Calculated properties

At the r2SCAN level, Ba2CaMgN8 [C2, monoclinic] shows a cell volume per atom of 16 Å^3/atom.

According to revPBE+D3, alpha-GeS (remark: D3 may have made this false) has a heat of formation of -0.4 eV atom⁻¹. As measured, it has a formation enthalpy of -69 kJ/mol (298 K).

According to PET-OMat-S (machine-learned potential), ordered CdSe0.5S0.5 [P-4m2, tetragonal] (2/2 superlattice) has an in-plane (⊥ c) lattice thermal conductivity at 300 K of 9.168 W m⁻¹ K⁻¹.

According to r2SCAN, LaAuO2 [R-3m, rhombohedral] (ε_biax = +0.5% in the (0001) plane) has a wavenumber of the lowest-lying optical phonon at the Brillouin zone centre (negative if imaginary) of 81.67 1/cm.